We ran HSE06 on KYHgSe3 (No. 63) and found that its computed band gap is 2.21 eV.